- triclinic C₁₈H₁₆CoN₆O₂S₂ (P-1): r2SCAN+rVV10 average Bader charge of Co 1.44 e, average Bader charge of C 0.41 e, average Bader charge of O -1.24 e, average Bader charge of N -1.36 e, average Bader charge of H 0.09 e, average Bader charge of S 0.20 e
- orthorhombic Rb₂TlAgBr₄ (Cmcm): r2SCAN+rVV10 average Bader charge of Rb 0.83 e, average Bader charge of Tl 0.72 e, average Bader charge of Ag 0.44 e, average Bader charge of Br -0.70 e